First-principles data

Cs2TlCl3 (Immm) by PBEsol -> cell volume 451.5 Å³, number of formula units Z 2, volume per atom 37.62 Å³